Compound & Symmetry & Method & Result \\
\hline
V2NiS4 & #12 & r²SCAN & Vzz at the Ni nucleus -2.06 ×10²¹ V/m²; ηQ(Ni) 0.10; size of the Ni NMR quadrupolar coupling CQ 8.06 MHz; highest ν_NQR(Ni) 4.04 MHz; Vzz at the V nucleus 1.48 ×10²¹ V/m²; ηQ(V) 0.95 \\
SrAgGa2Al & I-4m2 & r²SCAN & Vzz at the Sr nucleus 1.85 ×10²¹ V/m²; ηQ(Sr) 0.00; size of the Sr NMR quadrupolar coupling CQ 13.6 MHz; highest ν_NQR(Sr) 2.27 MHz; Vzz at the Ag nucleus -1.88 ×10²¹ V/m²; ηQ(Ag) 0.00 \\